Computed values

| crystal | symmetry | functional | result |
|---|---|---|---|
| Y6Zn3HgIn2 | I4mm | r2SCAN+SOC | unit cell volume 584.4 Å³; number of formula units Z 2; volume per atom 24.35 Å³ |
| monoclinic Y4CTe2 | C2/m | r2SCAN | conventional cell volume (14 atoms) 351.6 Å³; volume per atom 25.11 Å³ |
| monoclinic Ge2Ta2O9 | C2/c | r2SCAN | volume of the unit cell (Z = 4) 552.2 Å³ |
| orthorhombic Ba3SrO8 | Immm | r2SCAN+D3(BJ) | unit cell volume 378.9 Å³; number of formula units Z 2 |
| hexagonal TiCoB | P-62m | r2SCAN | unit-cell volume 90.99 Å³; number of atoms in the cell 9 |
| monoclinic Co2NiGe3 | C2/m | PBEsol | unit cell volume 149.5 Å³; number of formula units Z 2; volume per atom 12.46 Å³ |
| Y4As3Sb | Cmmm | r2SCAN | unit-cell volume 415.7 Å³; number of formula units Z 2; volume per atom 25.98 Å³ |
| CaF2-type NiSi2 | - | r2SCAN | unit cell volume (Z = 4) 156.1 Å³ |
| rhombohedral KNbO3 | R3m | PBEsol | cell volume V (hexagonal axes) 192.4 Å³; number of atoms in the cell 15; volume per atom 12.83 Å³ |
| orthorhombic PtPd7 | Cmmm | EAM (force field) | cell volume V (Z = 2) 234.6 Å³ |
| cubic TaRuFeIn | F-43m | r2SCAN | unit cell volume (Z = 4) 240.6 Å³ |
| tetragonal W3Mo4 | I4/mmm | MACE-MPA-0 (machine-learned potential) | unit-cell volume 221.5 Å³; number of formula units Z 2 |
| monoclinic Ag5Ga2 | C2/c | r2SCAN+rVV10 | conventional cell volume (28 atoms) 464.8 Å³ |
| trigonal SrGeTeO6 | P312 | PBE | cell volume V (Z = 1) 126.2 Å³; volume per atom 14.02 Å³ |
| Mg4PdAl | I422 | MS-B86bl | volume of the conventional unit cell 240.4 Å³; number of formula units Z 2 |
| cubic Ti2C | - | r2SCAN | unit-cell volume (Z = 16) 640.7 Å³ |